Simulation summary

formula, space group, theory, remark, magnetic moment [μB/formula unit]
KRbCrH₅, Pmmm, DFT-LDA, not the ground state, 3.00
Sc₁₇OsMo₃O₃₆, P1, r2SCANh, the magnetic order is undecided, 1.00
Fr2MoAgI6, Fm-3m, optB88-vdW, another spin order may be lower, 3.0
Li3ScZn4, I-42d, DFT (r2SCAN), -, 0.00